We ran r2SCANh on Sr3W2O9 in C2/c and found that its total (electronic + ionic) dielectric constant is 44.0.